{"compound": "fcc Ni(111) on orthorhombic In₄Se₃(010)", "method": "r²SCAN+rVV10", "shortest film–substrate distance [Å]": 2.32, "interfacial dipole shift [eV]": 0.81}
{"compound": "B1 NdS(100) on monoclinic TiS₃(001)", "method": "r²SCAN+rVV10", "shortest film–substrate distance [Å]": 2.73, "interfacial dipole shift [eV]": -2.47}
{"compound": "face-centered cubic Al(111) on rhombohedral LaCuO₂(011̄2)", "method": "r²SCAN+rVV10", "shortest film–substrate distance [Å]": 1.79, "interfacial dipole shift [eV]": 1.48}
{"compound": "cubic BaF₂(110) on cuprite Cu₂O(110)", "method": "r²SCAN+rVV10", "shortest film–substrate distance [Å]": 2.08}
{"compound": "C2/m Sc2Si2O7(110) on Fd-3m Si(100), fit 2", "method": "r²SCAN+rVV10", "shortest film–substrate distance [Å]": 1.77, "interfacial dipole shift [eV]": -0.862}
{"compound": "hexagonal WN(0001) on polar orthorhombic ZrO₂(210)", "method": "r²SCAN+rVV10", "shortest film–substrate distance [Å]": 1.97, "interfacial dipole shift [eV]": 1.46}
{"compound": "hexagonal NbSe₂(0001) on tetragonal Na₂HgO₂(110)", "method": "r²SCAN+rVV10", "shortest film–substrate distance [Å]": 3.12, "interfacial dipole shift [eV]": 0.935}
{"compound": "C2/m CuNbO3(021) on Pn-3m SiC2N4(111)", "method": "r²SCAN+rVV10", "shortest film–substrate distance [Å]": 1.63}